First-principles data

* Cu2ZnCl4 (space group I-42m): PET-OMat-S (machine-learned potential) unit-cell volume 317.0 Å³, number of formula units Z 2